Calculated properties

## amorphous hafnium-oxygen (33.3 at.% Hf and 66.7 at.% O), vacancy on the Hf site
DFT-HSE06 results
remark: this method missed its lab check; a learned potential made the glass
std. dev. over sites, vertical level vs. VBM, -3 → -4: 0.25 eV

## amorphous SiO2, Sr on Si's site
DFT-HSE06 results
remark: this method missed its lab check; a learned potential made the glass; HSE06 spreads holes too much in silica
std. dev. over sites, vertical level vs. VBM, -1 → 0: 0.15 eV
std. dev. over sites, vertical level vs. VBM, -1 → -2: 0.51 eV
std. dev. over sites, vertical level vs. VBM, -2 → -1: 0.32 eV